DFT results

MnI2 (I-42d) | r2SCAN+U+rVV10 | maximal altermagnetic spin-splitting energy: 0.24 eV | E(lowest non-altermagnetic order) − E(lowest altermagnetic order): 7.7 meV per magnetic atom